First-principles data

rutile MgF2 (space group P42/mnm), O on F's site / r2SCAN with HSE06 band edges / no. of unpaired electrons for defect charge +1 2 / no. of unpaired electrons for defect charge 0 1 / no. of unpaired electrons for defect charge -1 0.00
LiGaW2O8 (space group P2/c), holes / HSE06 + spin-orbit coupling / absolute Seebeck coefficient S(T = 300 K) at doping level N = 1e+18 cm⁻³ 756 μV K⁻¹ / absolute Seebeck coefficient S(T = 300 K) at doping level N = 1e+19 cm⁻³ 558 μV K⁻¹ / absolute Seebeck coefficient S(T = 300 K) at doping level N = 1e+20 cm⁻³ 362 μV K⁻¹ / absolute Seebeck coefficient S(T = 300 K) at doping level N = 1e+21 cm⁻³ 183 μV K⁻¹
KVP₂S₇ (space group C2, monoclinic) / r2SCAN meta-GGA / ω_max 629 cm⁻¹ / maximum ω_LO(Γ) 623 cm⁻¹ / average phonon frequency 251 cm⁻¹ / θ_D (from mean phonon frequency) 481 K / largest frequency gap in the phonon band structure 67 cm⁻¹ / E_ZPE 46.7 meV atom⁻¹
LaTiGe₃ (space group P6₃/mmc, hexagonal) / LAK / DOS within ~0.4 eV of E_F 0.280 states/eV per atom
Sr₂Cu₃Zn (space group Fmmm, orthorhombic) / r2SCAN meta-GGA / average volume per atom 23 A^3/atom
GaAlBAs₃ (space group P3m1, trigonal) / LC-ωPBE / calculated VBM–CBM gap 5.8 eV
BN (0001) [P6₃/mmc]/Si (111) [Fd3̄m] junction, lattice match 2 / r2SCAN+rVV10 with HSE06 band edges / valence band offset of BN with respect to Si -1.91 eV / conduction band offset of BN with respect to Si 2.49 eV
Dy₄Ir₇Ge₆ (space group Im3̄m, cubic) / r2SCAN meta-GGA / stiffness matrix element C11 300 GPa / stiffness matrix element C12 111 GPa / stiffness matrix element C44 115 GPa
PdIn₂ (space group I4/mcm, tetragonal) / r2SCAN+SOC / calculated VBM–CBM gap 0.0 eV
Cd₂ZnS₃ (space group Imm2, orthorhombic), In_Cd, growth conditions most conducive to defect formation / r2SCAN with HSE06 band edges / defect formation energy E^f for a mid-gap Fermi level -0.47 eV
Y₂Zn₃Sn (space group Fmmm, orthorhombic) / r2SCAN meta-GGA / number of electrons in occupied 4d states per Y atom 2.5 / normalized first moment of the occupied Y 4d projected density of states about E_F -2.03 eV / number of electrons in occupied 3d states per Zn atom 9.9 / normalized first moment of the occupied Zn 3d projected density of states about E_F -7.46 eV / number of electrons in occupied 5s states per Sn atom 1.4 / normalized first moment of the occupied Sn 5s projected density of states about E_F -8.00 eV
K₂TaNbO₆ (space group P4/mmm, tetragonal) / HSE06 hybrid DFT (remark: doubtful: it includes the strain energy of another functional's geometry) / formation energy per atom -2.7 eV atom⁻¹
Pd₂Mg₃ (space group P3̄m1, trigonal) / LAK / average volume per atom 19 A^3/atom
Ta₂V₃Pt (space group P6₃/mmc, hexagonal) / r2SCAN meta-GGA / electronic density of states N(E_F) with SO coupling 0.86 per eV per atom / cohesion energy calculated with SO coupling 6.09 eV atom⁻¹
NiGaO3 (space group P63/mmc), -0.5% biaxial strain in the (11-20) plane / HSEsol (remark: doubtful) / calculated VBM–CBM gap 1.1 eV
calcium thiogallate (space group Fddd, orthorhombic), V_Ca, 8b position, fractional coordinates 0.12, 0.12, 0.62, optimal growth conditions for forming the defect / r2SCAN with HSE06 band edges (remark: further charges may be stable) / defect formation energy E^f for a mid-gap Fermi level 0.36 eV
K2NiF4-type Ba₂ZrO₄, V_Ba, growth conditions most conducive to defect formation / r2SCAN with HSE06 band edges (remark: further charges may be stable) / defect formation energy E^f for a mid-gap Fermi level 1.02 eV
SrCa₄InAl₅ (space group P6̄m2, hexagonal) / r2SCAN meta-GGA / shear elastic modulus 24.3 GPa / Young's modulus 61.1 GPa / Poisson's ratio 0.26 / ρ 2.85 g cm⁻³ / bulk modulus of elasticity 41.7 GPa / universal anisotropy index (5G_V/G_R + K_V/K_R − 6) 0.26
Sr₃Sb (space group Pnma, orthorhombic) / r2SCAN+rVV10 / formation energy per atom -0.7 eV atom⁻¹
SbTe (space group P3̄m1, trigonal) / r2SCAN + spin-orbit coupling (remark: The undoped crystal's own electrons and holes change the coefficient by 10 μV/K or more up to 10¹⁹ per cm³ at 300 K, up to 10²⁰ at 600 K and up to 10²⁰ at 900 K, and the second set's often at heavier doping and lower temperature too. Those values hang on the overlap, and on giving electrons and holes the same relaxation time. r2SCAN can close a real gap. HSE06 gives these bands no gap) / Seebeck coefficient along a at zero doping and T = 300 K 61 μV K⁻¹ / Seebeck coefficient along a at zero doping and T = 600 K 54 μV K⁻¹
TiSHCl (space group R3m, rhombohedral) / rVV10 / average volume per atom 15 A^3/atom
Sc2AlSi (space group Amm2) / r2SCAN meta-GGA / formation energy per atom -0.7 eV atom⁻¹
K2CuNbSe4 (space group Fddd), holes / r2SCAN + spin-orbit coupling / absolute Seebeck coefficient S(T = 900 K) at doping level N = 1e+18 cm⁻³ 782 μV K⁻¹ / absolute Seebeck coefficient S(T = 900 K) at doping level N = 1e+19 cm⁻³ 584 μV K⁻¹ / absolute Seebeck coefficient S(T = 900 K) at doping level N = 1e+20 cm⁻³ 386 μV K⁻¹ / absolute Seebeck coefficient S(T = 900 K) at doping level N = 1e+21 cm⁻³ 192 μV K⁻¹
Al₅As₂PSe₃ (space group Pmm2, orthorhombic) / r2SCAN meta-GGA / formation energy per atom -0.8 eV atom⁻¹